Calculated properties

When Cs2AgSbCl6 double perovskite (Fm-3m) is calculated with HSE06, corrected for spin-orbit coupling, the E_form is -1.38 eV/atom.
We ran PBEsol on In2LaPdPt (P4/nmm) and found that its E_form is -0.71 eV/atom.
We ran r2SCAN on AgBa (Pnma) and found that its E_form is -0.27 eV/atom.
When AlCo10Ge9Ta10 (P-4) is calculated with r2SCAN, the E_form is -0.43 eV/atom.
When B20 GeRu is calculated with PET-OMat (a learned potential that was trained on PBE), at its own relaxed structure and not DFT's, the E_form is -0.25 eV/atom.
When Ca2Rh2Si (C2/c) is calculated with r2SCAN, the E_form is -0.78 eV/atom.
When Mn2NaO11P3 (C2/c) is calculated with r2SCAN, the E_form is -2.32 eV/atom.
We ran r2SCAN on TiTaNbMo6 (Fmm2) and found that its E_form is -0.08 eV/atom.
We ran r2SCAN on YVN2 (P63/mmc) and found that its E_form is -1.38 eV/atom.
We ran r2SCAN on Ga3MgRh4 (R-3m) and found that its E_form is -0.78 eV/atom.
When Al2NbRh3 (P4/mmm) is calculated with MS-PBEl, the E_form is -0.98 eV/atom.
We ran r2SCAN+D3(BJ) on MoS3TeV (P3m1) and found that its E_form is -0.87 eV/atom.